Q: What does r²SCAN+rVV10 give for amorphous H28N27Si45 (1.981 g/cm3) (remark: a learned potential made the glass)?
A: The Young's modulus is 80.371 GPa, the average coordination number is 3.578, the average bond length is 1.963 Å, the E_form is -0.409 eV/atom and the pressure is -1.764 GPa.